| crystal | space group | system | method | result | observed |
|---|---|---|---|---|---|
| Al2Pd | Fm-3m | - | anisotropic Eliashberg theory in PBEsol | critical temperature within the anisotropic Migdal–Eliashberg formalism 0.2 K | - |
| AlScF6 | R-3 | temperature: 300 | Boltzmann equation in PET-MAD (on a structure that the potential relaxed and DFT didn't) | Λ at κ_cum/κL = 0.5 (MLP-based phonon BTE, 300 K) 5.4 nm | - |
| famatinite Cu3SbS4 | I-42m | at 8 GPa | PBEsol | unit-cell edge length a 5.198 Å; c lattice constant 10.35 Å; mass per unit volume 5.234 g/cm³; avg. NN distance rNN 2.225 Å; shortest bond length from S to its first coordination sphere 2.199 Å; first-shell S bond distance (max.) 2.404 Å | Cu3SbS4 (famatinite, I-42m) at ambient pressure: density = 4.66 g/cm³ (calculated from X-ray cell); Cu3SbS4 (tetragonal, I-42m) at ambient pressure: a = 5.382 Å |
| LiMnF4 | P2/c | - | r2SCAN+rVV10 | volume per atom 10.4 Å^3/atom | - |
| ZrCl | R-3m | sheet, 2 layers | PBE+D3(BJ) | energy of cleavage 0.33 J/m² | - |
| TaCu3Ba2O6 | P6_3/mcm | - | r²SCAN | volume per atom 17.8 Å^3/atom | - |
| Mg2PdPt4Zn3 | Pmm2 | - | r²SCAN | net magnetic moment μ 0.00 μB per atom | - |
| hexagonal hafnium diboride | - | point defect O(i)^×, 24-atom cell | r²SCAN | D(E) averaged from about 0.4 eV below to about 0.4 eV above EF 0.129 states/eV per atom | - |
| α-strontium disilicide | - | - | r²SCAN | mass per unit volume 3.41 g/cm³; decomposition energy (negative if stable) -30 meV atom⁻¹; cohesive energy 4.13 eV per atom | density = 3.35 g/cm³ (cubic) |
| Ga3Ni2 | P-3m1 | - | PBE | enthalpy of formation -0.41 eV per atom | - |
| ordered Cs0.6K0.4Au | R-3m | - | r²SCAN | mass per unit volume 6.76 g/cm³; cohesive energy 2.40 eV per atom | - |
| TiVB4 | P6/mmm | - | PET-OMAD | isochore slope dP/dT at 300 K computed with a machine-learned force field 4.88 MPa/K | - |
| TbGa | Cmcm | - | PBE | mass per unit volume 7.78 g/cm³; decomposition energy (negative if stable) -37 meV atom⁻¹; total DOS at the Fermi energy 0.97 per eV per atom | - |
| Ca2ReO5CN | Pm | - | r2SCAN+rVV10 | volume per atom 15.9 Å^3/atom | - |
| Ru2Si | Pnma | - | r²SCAN | theoretical band gap 0.00 eV | - |
| CsCrBr2Cl | P3121 | - | r²SCAN | enthalpy of formation -1.57 eV per atom | - |
| zinc-blende gallium(III) phosphide | F-43m | at 1 GPa | PBEsol | me* 0.32 m_0 | GaP (F-43m): electron mass = 0.25 m_e (n-type, cyclotron mass, B along [100], pulsed-field cyclotron resonance) |
| Cu3Rb3Sb2 | R-3m | no spin | HSE06 | enthalpy of formation -0.31 eV per atom | - |
| rhombohedral graphite (carbon) | - | ultrathin sheet, 1 layer | rev-vdW-DF2 | energy of cleavage 0.36 J/m² | - |
| LiMnCl4 | Fdd2 | - | r2SCAN+U | net magnetic moment μ 0.67 μB per atom | - |
| BeReHfB | Amm2 | - | r²SCAN | mass per unit volume 13.67 g/cm³; cohesive energy 6.58 eV per atom; total DOS at the Fermi energy 0.094 per eV per atom | - |
| GaCu2Ti | Fm-3m | - | LDA | D(E) averaged from about 0.2 eV below to about 0.2 eV above EF 0.396 states/eV per atom; ⟨vF⟩ 5.211 10⁵ m/s; shear modulus (VRH average) 54.02 GPa; VRH-averaged elastic modulus E 146.3 GPa; single-crystal elastic constant C11 192.2 GPa; single-crystal elastic constant C12 155.2 GPa | - |
| PtCs2Sb2 | Cmcm | - | r2SCAN+rVV10 | volume per atom 38.4 Å^3/atom | - |
| Zn9ScSb2 | P321 | - | r2SCAN+rVV10, from the Fermi surface | mean free-carrier plasma frequency ωpl 4.95 eV | - |
| InAuAgSn | P3m1 | - | r²SCAN | volume per atom 22.7 Å^3/atom | - |
| TaPt2Ga | Fm-3m | - | LDA | enthalpy of formation -0.45 eV per atom | - |
| CuZnO4H4 | Pc | - | r2SCAN+rVV10 | mass per unit volume 3.96 g/cm³; decomposition energy (negative if stable) 35 meV atom⁻¹; cohesive energy 3.75 eV per atom | - |
| Mo2LiTe4F | P6_3/mmc | - | r2SCAN+rVV10 | enthalpy of formation -0.93 eV per atom | - |
| L12 AgPt3 | Pm-3m | - | PBEsol | D(E) averaged from about 0.4 eV below to about 0.4 eV above EF 0.870 states/eV per atom; VRH-averaged elastic modulus E 203.5 GPa; highest zone-center phonon frequency of the computed cell 205.3 cm⁻¹; mixing energy relative to Pt and Ag in the Fm-3m structure 27.64 meV atom⁻¹ | - |
| alpha-titanium | - | -3.6% biaxial strain in the (0001) plane | spline MEAM (force field) | wavenumber of the lowest-lying optical phonon at the Brillouin zone centre (negative if imaginary) 118.8 cm⁻¹ | - |
| Nb2NS2 | P-3m1 | - | r2SCAN+rVV10 | net magnetic moment μ 0.00 μB per atom | - |
| RhAg | P3m1 | - | r²SCAN | volume per atom 15.4 Å^3/atom | - |